First-principles data

[r²SCAN] LaBiO2Se (#107): largest coupling k² of a plate's longitudinal thickness vibration = 14.1 %, largest longitudinal piezoelectric stress coefficient = 2.32 C/m²
[r²SCAN+rVV10] lithium aluminum iodide (#31): largest coupling k² of a plate's longitudinal thickness vibration = 1.9 %, largest longitudinal piezoelectric strain coefficient d = 10.9 pC/N, largest longitudinal piezoelectric stress coefficient e = 0.17 C/m², largest longitudinal piezoelectric voltage coefficient = 154.0 mV m/N, hydrostatic piezoelectric coefficient = 4.5 pC/N, largest piezoelectric shear coefficient of any cut = 25.6 pC/N